Calculated properties

C12H8AgAsF6N4S (P-1, No. 2); r²SCAN+rVV10; energy above hull: 248 meV/atom; cohesive energy: 4.88 eV/atom; density: 2.48 g/cm³
PbB2O3F2 (P31m, No. 157); r2SCAN; energy above hull: 0.0 meV/atom; cohesive energy: 5.78 eV/atom; density: 6.24 g/cm³; formation energy with spin-orbit coupling: -2.551 eV/atom
Rb2GaNp3O12 (C2/m, No. 12); r²SCAN+U; energy above hull: 60 meV/atom; density: 6.18 g/cm³
SrAcScO4 (I4mm, No. 107); r2SCAN; energy above hull: 32 meV/atom; cohesive energy: 6.51 eV/atom; density: 6.64 g/cm³; formation energy with spin-orbit coupling: -3.547 eV/atom
CuCoS2 (R-3m, No. 166); r2SCAN; energy above hull: 60 meV/atom; cohesive energy: 4.02 eV/atom; density: 4.82 g/cm³
Ba3Pb2Cl10 (R-3m); r²SCAN+rVV10; energy above hull: 27 meV/atom; cohesive energy: 4.11 eV/atom; density: 4.28 g/cm³; formation energy with spin-orbit coupling: -2.332 eV/atom
Y2MgMnO6 (C2/m); r²SCAN+U; energy above hull: 49 meV/atom; density: 5.38 g/cm³
Pb2CeF8 (C2/m, No. 12); r²SCAN+rVV10; energy above hull: 0.0 meV/atom; cohesive energy: 4.87 eV/atom; density: 7.53 g/cm³; formation energy with spin-orbit coupling: -3.197 eV/atom
Ra2GdBiO6 (R-3, No. 148); r2SCAN; energy above hull: 0.0 meV/atom; cohesive energy: 5.21 eV/atom; density: 9.09 g/cm³; formation energy with spin-orbit coupling: -2.529 eV/atom
Tl2VBr2Cl4 (C2/m, No. 12); r²SCAN+U+rVV10; energy above hull: 25 meV/atom; density: 5.29 g/cm³; formation energy with spin-orbit coupling: -1.115 eV/atom
Cs2Mg2Te2Se (C2/m, No. 12); r²SCAN+rVV10; energy above hull: 18 meV/atom; cohesive energy: 3.17 eV/atom; density: 4.13 g/cm³; formation energy with spin-orbit coupling: -1.325 eV/atom
Li2SiO3 (Cmc2_1, No. 36); r2SCAN; energy above hull: 0.0 meV/atom; cohesive energy: 5.46 eV/atom; density: 2.55 g/cm³ [measured: density = 2.52 g/cm³ (298 K)]